First-principles data

## O3 Ra1 Si1 in P212121
r²SCAN results
mean atomic volume: 17.1 Å3/atom

## Ge12 Pt4 Th1 in Im-3
r²SCAN results
orbital-resolved DOS at EF for Th 6d (eV⁻¹ per Th atom): 0.30
orbital-resolved DOS at EF for Th 5f (eV⁻¹ per Th atom): 0.41
orbital-resolved DOS at EF for Pt 5d (eV⁻¹ per Pt atom): 0.12
orbital-resolved DOS at EF for Ge 4s (eV⁻¹ per Ge atom): 0.029
orbital-resolved DOS at EF for Ge 4p (eV⁻¹ per Ge atom): 0.43

## Bi2 O13 P4 in C2/c, La-on-Bi substitution (La_Bi), under the most favorable growth conditions for the defect
r²SCAN with HSE06 band edges results
remark: further charges may be stable
defect formation energy at the valence band maximum (q = +1): -1.04 eV
defect formation energy at the valence band maximum (q = 0): 0.04 eV

## Hf2TiZn5 in I4/mmm
r²SCAN results
ρλ along the worst axis: 40.8 ×10⁻¹⁶ Ω m²

## Al1 Ba2 Ga3 in Fmmm
r²SCAN+SOC results
density of electronic states g(E) within roughly 0.4 eV on either side of the Fermi level: 0.553 states/eV per atom

## Zn2OS in I-42d
r²SCAN results
elastic tensor component C11: 134 GPa
elastic tensor component C12: 93.2 GPa
elastic tensor component C13: 95.1 GPa
elastic tensor component C33: 141 GPa
elastic tensor component C44: 61.5 GPa
elastic tensor component C66: 52.4 GPa

## diamond-cubic Ge, Ga-Ga pair (Ga_Ge–Ga_Ge)
r²SCAN results
association energy (> 0 is attractive) for Ga_Ge (q = -1) + Ga_Ge (q = -1) → (Ga_Ge-Ga_Ge) (q = -2): -0.51 eV

## Fe5 Ga1 Zn2 in I4/mmm
r²SCAN results
occupation n_4p per Ga atom: 2.8
gallium 4p band centre (filled states only, Fermi level at zero): -3.97 eV

## Ce1 S4 Sr1 Tl2 in P2/m
r²SCAN+rVV10 results
E(VB) − E(VB−1): 0.72 eV

## Ag7Pt in Fm-3m, on the lattice of Rh7Pt
PBEsol results
calculated VBM–CBM gap: 0.00 eV

## tetragonal AlGaAs2(112) [zincblende (110)]/hexagonal MoSe2(0001) heterostructure
r²SCAN+rVV10 with HSE06 band edges results
valence band offset (AlGaAs2 relative to MoSe2): -0.176 eV
conduction band offset (AlGaAs2 relative to MoSe2): 0.172 eV

## C10H7BrN2 in P21/c
r²SCAN+rVV10 shifted to the HSE06 gap results
nb(589 nm): 1.77
589 nm refractive index for polarization 4° off the c-axis: 1.95
589 nm index of refraction with vibration direction approximately normal to (100): 2.02

## delafossite PdCoO2 in R-3m
r²SCAN results
density of electronic states g(E) within roughly 0.2 eV on either side of the Fermi level: 0.133 states/eV per atom

## Cr–a-Al2O3 interface
r²SCAN results
remark: a learned potential made the glass
work function of the separated electrode: 3.959 eV
rigid work of separation: 2.807 J m⁻²

## BaSeF6 in R-3m, holes
r²SCAN + SOC results
S at carrier concentration 1e+18 cm⁻³ and T = 300 K: 681 uV/K
S at carrier concentration 1e+19 cm⁻³ and T = 300 K: 483 uV/K
S at carrier concentration 1e+20 cm⁻³ and T = 300 K: 289 uV/K
S at carrier concentration 1e+21 cm⁻³ and T = 300 K: 120 uV/K

## La4 Si5 Zn3 in P-6m2
r²SCAN results
calculated VBM–CBM gap: 0.00 eV